DFT results

r²SCAN gives Al2FeB2 (space group P4/mbm, tetragonal) (remark: the magnetic order is undecided) a maximum local magnetic moment of 0.72 Bohr magnetons, a magnetization of 0.00 T, a magnitude of the spin polarisation P at the Fermi energy of 0.00 % and a ferromagnetic stabilization energy relative to the lowest competing magnetic order of -3 meV per magnetic atom.
r²SCAN predicts that IrCo3 (space group P6_3/mmc, hexagonal) has a maximum local magnetic moment of 2.02 Bohr magnetons, a magnetization of 1.60 T, a magnitude of the spin polarisation P at the Fermi energy of 59 % and a ferromagnetic stabilization energy relative to the lowest competing magnetic order of 59 meV per magnetic atom.
r²SCAN gives In5Ni3Zn2Li5O15 (space group C2, monoclinic) a maximum local magnetic moment of 1.63 Bohr magnetons, a magnetization of 0.00 T and a ferromagnetic stabilization energy relative to the lowest competing magnetic order of -35 meV per magnetic atom.
GGA-PBEsol gives V2CuS4 (space group Fd-3m, cubic) a maximum local magnetic moment of 0.90 Bohr magnetons, a magnetization of 0.00 T, a magnitude of the spin polarisation P at the Fermi energy of 0.00 % and a ferromagnetic stabilization energy relative to the lowest competing magnetic order of -47 meV per magnetic atom.